compound; symmetry; method; result
LaZnHfAs3; P2_1/m; r2SCAN+D3(BJ)-ATM; "unit cell volume 272.4 Å³; number of formula units Z 2"
Sc2Zr3Co2; C2/m; PBEsol; unit cell volume (14 atoms) 264.1 Å³